Computed values

Formula & Space group & Method & Result \\
\hline
lead telluride (PbTe) & P63/mmc & DFT-PBEsol & volume of the unit cell 135.7 Å³; number of atoms in the cell 4; volume per atom 33.93 Å³ \\
RbK2GaI4 & P2/m & r²SCAN+rVV10 & volume of the unit cell (8 atoms) 339.8 Å³; volume per atom 42.47 Å³ \\
Sn2Ag7Mg2Sb & Cmmm & DFT-r2SCAN & volume of the conventional unit cell (Z = 2) 485.0 Å³ \\
AlGa3As2Sb2 & Pmm2 & rev-vdW-DF2 & cell volume V 215.1 Å³; number of formula units Z 1 \\
In4SiGeS2Te4 & Amm2 & DFT-PBEsol & volume of the unit cell (24 atoms) 610.6 Å³ \\
CdLi2SiSe2Te2 & Fmm2 & DFT-HSE06 & cell volume V 865.8 Å³; number of atoms in the cell 32 \\
IrSi2 & I4/mcm & OFR2 & unit cell volume 171.5 Å³; number of formula units Z 4 \\
CuYLaGe & Amm2 & DFT-PBEsol & unit cell volume (Z = 2) 188.2 Å³ \\